DFT results

KTlBr4 (Pnna)
functional: HSE06
cell volume V: 939.4 Å³
number of formula units Z: 4

SnHfMg$_4$O$_8$ (P2/m)
functional: PBEsol
unit-cell volume (Z = 1): 156.5 Å³

C$_{19}$H$_{16}$N$_2$O$_2$ (P$\bar{1}$)
functional: r2SCAN+rVV10
conventional cell volume (78 atoms): 725.4 Å³

GaZn$_2$Fe$_5$ (I4/mmm)
functional: r2SCAN
volume of the conventional unit cell (16 atoms): 197.9 Å³
volume per atom: 12.37 Å³